First-principles data

When Ti2NbMoC4 [R3m] is calculated with MACE-MPA-0 (machine-learned potential), the unit-cell volume (hexagonal axes, 24 atoms) is 252.6 Å³.
When monoclinic Sn2TiSe6 [C2/m, monoclinic] is calculated with rVV10, the volume of the conventional unit cell (18 atoms) is 462.9 Å³.
We ran r²SCAN+rVV10 on orthorhombic CsLi11B2P6O16 [Imm2, orthorhombic] and found that its unit cell volume is 1845 Å³ and its number of formula units Z is 4.
When monoclinic WNbTa2O8 [C2/m, monoclinic] is calculated with PBE, the unit cell volume (24 atoms) is 282.6 Å³.
When monoclinic ZrCu2Te3 [C2/m, monoclinic] is calculated with r²SCAN+rVV10, the unit cell volume is 595.9 Å³ and the number of formula units Z is 4.
When tetragonal Ga2CoV [P4/mmm, tetragonal] is calculated with HSE06, the volume of the conventional unit cell (Z = 1) is 50.40 Å³.
We ran GFN1-xTB (tight binding) on rhombohedral Ga7N2P5 [R3m, rhombohedral] and found that its cell volume V (hexagonal axes) is 837.6 Å³, its number of formula units Z is 3 and its volume per atom is 19.94 Å³.
We ran MACE-MPA-0 (machine-learned potential) on hexagonal In2CdGeO6 [P-6m2, hexagonal] and found that its unit cell volume (Z = 1) is 138.2 Å³.
When cubic Pb2Si [Fm-3m, cubic] is calculated with r2SCAN, the cell volume V (12 atoms) is 353.7 Å³.
We ran PET-OMat-S (machine-learned potential) on cubic AlCoRuHf [F-43m, cubic] and found that its unit cell volume (16 atoms) is 232.1 Å³.
When orthorhombic Ba2Sb [Pnma, orthorhombic] is calculated with PET-OMAD-S (machine-learned potential), the unit cell volume (12 atoms) is 482.1 Å³.
We ran PBEsol on CdGeTe2 [P4/mmm] and found that its conventional cell volume (4 atoms) is 105.3 Å³.
We ran r2SCAN on orthorhombic GaIrYbGe [Pnma, orthorhombic] and found that its cell volume V (16 atoms) is 289.6 Å³.
We ran PBEsol on hexagonal Mg3BaS4 [P6_3/mmc, hexagonal] and found that its unit cell volume (16 atoms) is 324.4 Å³.
When trigonal Sn2NiCoCu [P3m1, trigonal] is calculated with PBEsol, the unit cell volume (Z = 1) is 77.10 Å³.
When Cu3AlS4 [I-42m] is calculated with r²SCAN+D3(BJ)-ATM+SOC, the cell volume V is 283.0 Å³ and the number of atoms in the cell is 16.
We ran PET-OMat-S (machine-learned potential) on tetragonal InBSb2 [P-4m2, tetragonal] and found that its cell volume (Z = 2) is 211.1 Å³.
We ran PBE on orthorhombic Fe2KF7 [Immm, orthorhombic] and found that its unit cell volume (40 atoms) is 613.6 Å³ and its volume per atom is 15.34 Å³.
We ran r2SCAN on PrCo2Ga [Pmma] and found that its unit cell volume (Z = 2) is 144.2 Å³.
When tetragonal Ga3PdLa [I4mm, tetragonal] is calculated with SOGGA, the unit cell volume (10 atoms) is 193.0 Å³.
When WMo2 [Fmmm] is calculated with PBE, the cell volume (12 atoms) is 191.2 Å³ and the volume per atom is 15.94 Å³.
When CaZnO2 [P3m1] is calculated with r²SCAN+rVV10, the volume of the unit cell is 57.65 Å³ and the number of formula units Z is 1.
When monoclinic Ga2AuPt3Mg4 [C2, monoclinic] is calculated with PBEsol, the volume of the unit cell is 351.9 Å³ and the number of atoms in the cell is 20.
When 2H-gallium(II) sulfide is calculated with SevenNet-0+D3(BJ) (machine-learned potential), the conventional cell volume is 169.5 Å³ and the number of atoms in the cell is 8.
We ran PBE+D3(BJ) on Ba2HgSnH8 [P4mm] and found that its volume of the unit cell (Z = 1) is 169.1 Å³.
We ran HSE06+D3 on cubic Ga3Ba12O5 [Ia-3d, cubic] and found that its volume of the unit cell (Z = 8) is 5160 Å³ and its volume per atom is 32.25 Å³.
We ran r²SCAN+U on triclinic Ti3Al2O5 [P-1, triclinic] and found that its unit cell volume (Z = 4) is 416.8 Å³ and its volume per atom is 10.42 Å³.
We ran r2SCAN on K2AgSbS4 [I-4] and found that its cell volume V is 455.2 Å³, its number of formula units Z is 2 and its volume per atom is 28.45 Å³.
When orthorhombic Sn2IrGe [Cmce, orthorhombic] is calculated with r2SCAN, the unit cell volume is 647.0 Å³ and the number of formula units Z is 8.
When La2PdSn2 [C2/m] is calculated with r2SCAN, the conventional cell volume is 571.8 Å³ and the number of formula units Z is 4.
When Li2TaNbO6 [R3] is calculated with LDA, the unit cell volume (hexagonal axes) is 305.7 Å³ and the number of formula units Z is 3.
When monoclinic sodium hydrosulfide (NaSH) [P2_1/m, monoclinic] is calculated with PBE+D3(BJ), the volume of the unit cell is 98.03 Å³, the number of atoms in the cell is 6 and the volume per atom is 16.34 Å³.